Computed values

According to r²SCAN+rVV10, YBr3 (R-3) (at 300 K) has a cubic-to-harmonic force ratio in percent at classical thermal displacements of 22, a percentage contribution of four-phonon processes to the scattering of heat-carrying phonons of 25 and a percentage contribution of tunneling to thermal conductivity of 10.
According to r²SCAN+U, Ga4O9V2 (P-3c1) (at a temperature of 300 K) has a cubic-to-harmonic force ratio in percent at classical thermal displacements of 15, a percentage contribution of four-phonon processes to the scattering of heat-carrying phonons of 5 and a percentage contribution of tunneling to thermal conductivity of 17.